crystal	case	method	DOS near EF (about ±0.4 eV) [states/eV per atom]
L12 Pt3Ag	Pb_Ag center, 12.5% Pb	PBEsol	0.866